Simulation summary

1. monoclinic C₆H₂Cl₃OTl (C2/c, #15): r²SCAN+rVV10 elastic modulus c11 32.1 GPa, elastic modulus c12 9.1 GPa, elastic modulus c13 11.5 GPa, elastic modulus c22 20.4 GPa, elastic modulus c23 8.4 GPa, elastic modulus c33 26.3 GPa
2. LuV30C30H (R-3): r²SCAN theoretical bandgap 0.00 eV
3. hexagonal Ca₂O₈Sn₃ (P6₃mc, #186): r²SCAN atomic volume 14.2 Å^3/atom
4. In3Al4As4Bi3 (R3m): SevenNet-0 (machine-learned potential) atomic volume 30.1 Å^3/atom
5. monoclinic KSb (P2₁/c, #14): revTPSS conduction-band effective mass 0.42 m_e
6. hexagonal Ge₂Ni₃Zr (P6₃/mmc, #194), hafnium at the zirconium position, 1 in every 6 substituted: r²SCAN lattice constant a 3.958 Å, length of lattice vector c 12.14 Å, average bond length at the dopant site (14 nearest neighbors) 2.925 Å, relative change in mean atomic volume -0.265 %
7. IrZn3 (I4/mmm): r²SCAN NN Ir–Zn separation 2.60 Å, nearest-neighbour spacing d(Zn–Zn) 2.60 Å
8. trigonal thallium fluorosilicate (P3̄m1, #164): r²SCAN atomic volume 15.3 Å^3/atom